Calculated properties

Within PET-MAD-S 1.6+D3(BJ) (machine-learned potential), Ba2HFBr2 (P-4m2) is found to have a lowest zone-center optical phonon frequency (negative if imaginary) of 75.44 cm-1.